Calculated properties

Calculations on Ge2SSe3 (Cm) with r2SCAN+D3(BJ) yield a unit cell volume of 342.2 Å³ and a number of formula units Z of 2. Calculations on V2Al (I4/mcm) with r²SCAN (remark: doubtful) yield a unit cell volume of 172.3 Å³, a number of formula units Z of 4 and a volume per atom of 14.35 Å³. Calculations on Mo3 Nb1 Ta2 (P4/mmm, tetragonal) with PET-OMat-S (machine-learned potential) yield a cell volume of 101.2 Å³, a number of formula units Z of 1 and a volume per atom of 16.87 Å³. With LDA, we obtain for CoAg2Cu (P4/mmm) a unit cell volume of 53.37 Å³, a number of atoms in the cell of 4 and a volume per atom of 13.34 Å³. With PET-OMat-S (machine-learned potential), we obtain for N3 Ta2 V1 (P-6, hexagonal) a cell volume of 65.00 Å³ and a number of atoms in the cell of 6. With r²SCAN, we obtain for H5 Li2 Ni1 (Cmcm, orthorhombic) a unit cell volume (32 atoms) of 254.7 Å³ and a volume per atom of 7.960 Å³. With GGA-PBEsol, we obtain for Ag8 F6 S1 (R-3, rhombohedral) a cell volume (hexagonal axes) of 698.9 Å³ and a number of formula units Z of 3. Calculations on Mn1 Nb2 (I4/mmm, tetragonal) with rMS-RPBEl yield a volume of the conventional unit cell (Z = 2) of 93.23 Å³ and a volume per atom of 15.54 Å³. With MACE-MPA-0 (machine-learned potential), we obtain for cubic perovskite PbSnO3 (Pm-3m, cubic) a volume of the unit cell of 69.93 Å³ and a number of formula units Z of 1. Calculations on Bi1 Cl6 Cs2 Li1 (Fm-3m, cubic) with GGA-PBEsol yield a unit cell volume (40 atoms) of 1154 Å³. Calculations on Li2BeSiTe4 (Ama2) with r²SCAN (remark: doubtful: it relaxed to a cell whose proportions differ from the given one's by over 8%) yield a cell volume (32 atoms) of 933.6 Å³. With GGA-PBEsol, we obtain for cubic K3Bi a volume of the unit cell (Z = 4) of 624.8 Å³.